rVV10 gives trigonal ReNb2S4Se2 (No. 156) (remark: doubtful) a spin polarization near EF of 1.54 %.

r2SCAN predicts that orthorhombic V4O9 (No. 62) has a spin polarization near EF of 91.95 % and a largest local spin magnetic moment μ_spin of 0.995 μ_B.

HSE06 predicts that tetragonal Al4Co5Ge (No. 123) (remark: doubtful) has a spin polarization near EF of 12.45 %.

r²SCAN+rVV10 gives a H atom occupying an O lattice site (site 1 of 3) in Ruddlesden-Popper Fe2Sr3O7 (substitution level 1/28) (remark: doubtful) a spin polarization near EF of 31.68 %.